Simulation summary

TiPo in P63/mmc was studied in r2SCAN+SOC, where its mean Fermi velocity ⟨vF⟩ equals 1.320 10⁵ m/s.

cubic Hf2RuRh in #225 was studied in LDA (VWN) (remark: doubtful), where its mean Fermi velocity ⟨vF⟩ equals 4.171 10⁵ m/s.

Within MS2, cubic Ag3Cd in #221 (at the lattice parameters of Ag3In) (remark: doubtful) is found to have a mean Fermi velocity ⟨vF⟩ of 12.66 10⁵ m/s.

Within PBEsol, tetragonal ordered GaP0.5As0.5 in #123 (at the lattice parameters of In2PAs) is found to have a mean Fermi velocity ⟨vF⟩ of 6.712 10⁵ m/s.

Within HSE06, CdAg in I41/amd (remark: doubtful) is found to have a mean Fermi velocity ⟨vF⟩ of 14.05 10⁵ m/s.

Within r2SCAN, cubic WCu3 in #225 (biaxially strained by -2.4% in the (001) plane) is found to have a mean Fermi velocity ⟨vF⟩ of 3.669 10⁵ m/s, a strain energy of 0.507 meV/atom and an average in-plane normal stress (+ tensile, − compressive) of -0.082 GPa.

Within HSE06, Ca2AgGa in P4/mmm (remark: doubtful) is found to have a mean Fermi velocity ⟨vF⟩ of 6.187 10⁵ m/s.

rhombohedral BaSrIrMg in #160 (biaxially strained by +1.2% in the (0001) plane) was studied in vdW-DF2 (remark: doubtful), where its mean Fermi velocity ⟨vF⟩ equals 3.824 10⁵ m/s.